DFT results

Task: estimate the r2SCAN+rVV10 result for CuHgSeBr (No. 51).
Answer: nearest neighbours (Cu–Se) 2.39 Å, nearest neighbours (Cu–Br) 2.44 Å and nearest neighbours (Hg–Se) 2.51 Å

Task: estimate the r2SCAN+rVV10 result for Tl2SnCl4F2 (C2/m).
Answer: nearest neighbours (Sn–F) 1.98 Å, nearest neighbours (Sn–Cl) 2.43 Å and nearest neighbours (Tl–F) 2.93 Å

Q: What does r²SCAN give for the Ag_i defect in Nb0.2857O0.7143 glass (site-averaged) (remark: the same calculation in HSE06 failed its lab check; a learned potential made the glass)?
A: The transition level above valence band (+3/+2) is 0.80 eV, the transition level above valence band (+2/+1) is 0.62 eV, the transition level above valence band (+1/0) is 3.13 eV and the transition level above valence band (+3/+1) is 0.71 eV.

Task: estimate the r²SCAN result for TiCoGe (No. 189).
Answer: magnetic moment 0.00 μB per atom